Computed values

the amorphous SiO<sub>2</sub>/largely crystalline HfO<sub>2</sub> stack with an Po–Ga oxide layer, 75% Po and 25% Ga was studied in r²SCAN with HSE06's opening (remark: a learned potential made the glass), where its calculated band gap of the slab equals 3.669 eV.